First-principles data

When alpha-SnS (Pnma) is calculated with r²SCAN+D3, the total (electronic + ionic) dielectric constant is 27.0. As measured, it has a static permittivity of 32 (orthorhombic, distorted NaCl).